r²SCAN+rVV10 run on Zr4Co7Ge3Si3 (R3m) finished: density of states within about 0.4 eV of the Fermi level = 0.498 states/eV per atom
DFT-HSE06 run on 1T-titanium diselenide (#164), Co incorporated on the Ti sublattice, 1/9 substitution finished: density of states within about 0.4 eV of the Fermi level = 0.136 states/eV per atom
DFT-r2SCAN run on Fe₆PtPd (#12), C2/m site ordering (remark: doubtful: it relaxed to a cell whose proportions differ from the given one's by over 8%) finished: density of states within about 0.4 eV of the Fermi level = 0.699 states/eV per atom, spin polarisation near the Fermi level = -63.39 %, largest spin moment on one atom = 3.114 μB
DFT (LDA) run on Ag₉Cu₃Sn₄ (#6), -3% biaxial strain parallel to (010) finished: density of states within about 0.4 eV of the Fermi level = 0.254 states/eV per atom
DFT (LDA) run on Pb₇SiC₄ (#156) finished: density of states within about 0.4 eV of the Fermi level = 0.314 states/eV per atom
DFT-r2SCAN run on PtNi₂Cu₃Al₆ (#99), Pd incorporated on the Ni sublattice (site 1 of 2), 1/8 substitution finished: density of states within about 0.4 eV of the Fermi level = 0.244 states/eV per atom
r²SCAN+D3(BJ)-ATM run on Y₆LiCu₁₁Sn₃Ge₉ (#3) finished: density of states within about 0.4 eV of the Fermi level = 0.303 states/eV per atom
DFT-HSE06 run on Ti₂WCo₆Ni₃ (#160) finished: density of states within about 0.4 eV of the Fermi level = 0.459 states/eV per atom
DFT-PBEsol run on ZrPd3Ge3Si (Pm), neutral Si-on-Ge antisite (next to 4 Ge, 5 Pd and 1 Zr), 32-atom cell finished: density of states within about 0.4 eV of the Fermi level = 0.460 states/eV per atom
DFT-HSE06 run on Nb₅TiCN₅ (#156) finished: density of states within about 0.4 eV of the Fermi level = 0.322 states/eV per atom
BEEF-vdW run on Ru₃CuAl₈ (#71) finished: density of states within about 0.4 eV of the Fermi level = 0.256 states/eV per atom
WC run on ordered ScTiSi₀.₇₅Ge₀.₂₅ (#107) finished: density of states within about 0.4 eV of the Fermi level = 0.922 states/eV per atom
rev-vdW-DF2 run on HfTi₂NbN₄ (#99), neutral Ti on the Nb site, supercell size: 32 atoms finished: density of states within about 0.4 eV of the Fermi level = 0.422 states/eV per atom
DFT-r2SCAN run on ZnCu₂Al₂Te₆ (#1) finished: density of states within about 0.4 eV of the Fermi level = 0.443 states/eV per atom
DFT-r2SCAN run on ordered Sc₅Sb₁.₅As₁.₅ (#189), Ga incorporated on the As sublattice, 1/6 substitution finished: density of states within about 0.4 eV of the Fermi level = 0.749 states/eV per atom
r²SCAN+rVV10 run on Hf₂Ge (#140), In incorporated on the Ge sublattice, 1/8 substitution finished: density of states within about 0.4 eV of the Fermi level = 0.451 states/eV per atom
rMS-RPBEl run on Ti₄Ru₂NiAl₉ (#99), +3% uniaxial deformation along [001], cell otherwise fixed finished: density of states within about 0.4 eV of the Fermi level = 0.675 states/eV per atom
vdW-DF2 run on BaSr3Au4Si4 (C2/m) finished: density of states within about 0.4 eV of the Fermi level = 0.726 states/eV per atom
DFT (LDA) run on NiAs-type IrSn (P63/mmc) finished: density of states within about 0.4 eV of the Fermi level = 0.447 states/eV per atom
DFT-r2SCAN run on HfTiMoSi₆ (#3), Ag incorporated on the Ti sublattice, 1/4 substitution finished: density of states within about 0.4 eV of the Fermi level = 0.297 states/eV per atom
DFT-r2SCAN run on LiNi₂Si (#225), Sb incorporated on the Si sublattice, 1/8 substitution finished: density of states within about 0.4 eV of the Fermi level = 0.539 states/eV per atom
r²SCAN-L run on Al3N2P (P3m1) finished: density of states within about 0.4 eV of the Fermi level = 0.036 states/eV per atom
r²SCAN+SOC run on δ-Al₃Ni₂, Hg incorporated on the Al sublattice (11-fold site), 1/18 substitution finished: density of states within about 0.4 eV of the Fermi level = 0.292 states/eV per atom
DFT-HSE06 run on Ca3Au2Ga7 (C2/m) finished: density of states within about 0.4 eV of the Fermi level = 0.297 states/eV per atom